When LaNp₂O₆ in P-1, #2 is calculated with r²SCAN+U, the theoretical energy gap is 0.87 eV.

We ran vdW-DF3-opt1 on Sn₂S₂SeTe in Pm, #6 and found that its theoretical energy gap is 0.00 eV.

We ran HSE06 on Ni3Cu2Si2 in R-3m and found that its theoretical energy gap is 0.00 eV.

We ran PBEsol+DMFT on FeRh₃Al₂ in P4/mmm, #123 ((001) in-plane biaxial strain of -2.4%) and found that its theoretical energy gap is 0.00 eV.

When MnInCd in Pmmm (on the lattice of MnInAl) is calculated with HSE06, the theoretical energy gap is 0.00 eV.

We ran HSE06 on CsCuMgF₆ in Imma, #74 and found that its theoretical energy gap is 3.60 eV.

We ran r²SCAN on ZrAg₂Au in I-4m2, #119 and found that its theoretical energy gap is 0.00 eV.

When RbSnP in R3m, #160 is calculated with r²SCAN+D3(BJ), the theoretical energy gap is 1.00 eV.